orthorhombic NdGaO3 (space group Pnma) by PBE → cell volume (20 atoms) 239.8 Å³
cubic MgNbIrZn (space group F-43m) by HSE06 → unit cell volume (Z = 4) 248.6 Å³
rhombohedral TaIrRuAl (space group R3m) by N12 → cell volume V (hexagonal axes) 175.7 Å³, number of formula units Z 3, volume per atom 14.64 Å³
orthorhombic WNbVMoO10 (space group Pmm2) by CHGNet 0.3.0 (machine-learned potential) → unit cell volume (14 atoms) 201.3 Å³
Ir4Sb3AsTe4 (space group P1) by MACE-MPA-0 (machine-learned potential) → unit-cell volume 265.4 Å³, number of formula units Z 1
Na5IO6 (space group C2/m) by r2SCAN → cell volume 293.3 Å³, number of atoms in the cell 24, volume per atom 12.22 Å³
trigonal BiSbS2 (space group P3m1) by PET-OMat-S+D3(BJ) (machine-learned potential) → unit-cell volume 312.3 Å³, number of formula units Z 3, volume per atom 26.03 Å³
cubic BaSrFe2N6 (space group Fm-3m) by PBEsol → conventional cell volume 450.4 Å³, number of atoms in the cell 40